| Crystal | Space group | Case | Method | Remark | Result |
|---|---|---|---|---|---|
| scandium zirconium carbide Sc2Zr3C4 | C2/m | - | DFT-r2SCAN | - | E_form -0.84 eV atom⁻¹ |
| V4CN3 | P2/m | - | MACE-MPA-0 (machine-learned potential) | without LO-TO splitting | maximum zone-center phonon frequency (no LO-TO splitting) 563 cm⁻¹ |
| Ga4SbAs3 | P-43m | Nd on Ga's site, in the growth that favours it most | r²SCAN+rVV10 with HSE06 band edges | - | defect formation energy at the valence band maximum (q = +1) 2.96 eV; defect formation energy at the valence band maximum (q = 0) 2.33 eV; defect formation energy at the valence band maximum (q = -1) 4.15 eV |
| Rb4BrCl3 | Cmmm | - | r²SCAN+rVV10 | - | computed band gap E_g 5.17 eV |